Calculated properties

r2SCAN+rVV10 with HSE06 band edges predicts that F-43m ZnS(100) on I4/mmm Sr4P2O(001) has a valence offset (film less substrate) of -1.22 eV and a conduction offset (film less substrate) of 0.278 eV.
r2SCAN+rVV10 with HSE06 band edges predicts that F-43m InP(110)/Fd-3m ZnGa$_{2}$O$_{4}$(110) has a valence offset (film less substrate) of 2.44 eV and a conduction offset (film less substrate) of -0.60 eV.
r2SCAN+rVV10 with HSE06 band edges predicts that Pnma Sr$_{3}$SiO(100)/F-43m GaAs(110) has a valence offset (film less substrate) of 1.12 eV and a conduction offset (film less substrate) of 0.498 eV.
r2SCAN+rVV10 with HSE06 band edges predicts that Pca2$_{1}$ Bi$_{2}$MoO$_{6}$(100)/Pbam Bi$_{2}$Al$_{4}$O$_{9}$(100) has a valence offset (film less substrate) of -0.489 eV and a conduction offset (film less substrate) of -1.30 eV.
r2SCAN+rVV10 with HSE06 band edges gives Cmce Ta3I7(110) on P-3m1 HfS2(0001) a valence offset (film less substrate) of 1.37 eV and a conduction offset (film less substrate) of 0.771 eV.
r2SCAN+rVV10 with HSE06 band edges gives P2$_{1}$3 RuGe(100)/P2$_{1}$3 RuSi(100) a valence offset (film less substrate) of 0.05 eV and a conduction offset (film less substrate) of -0.10 eV.
r2SCAN+rVV10 with HSE06 band edges gives Pmc21 InGaN2(010) [wurtzite (10-10)] on R-3m NaTmS2(10-14), fit 2 (remark: 4f levels left out) a valence offset (film less substrate) of 0.387 eV and a conduction offset (film less substrate) of -1.19 eV.
r2SCAN+rVV10 with HSE06 band edges predicts that P4/nmm LaOBr(001) on Pm-3m BaSnO3(100) has a valence offset (film less substrate) of -1.86 eV and a conduction offset (film less substrate) of 0.580 eV.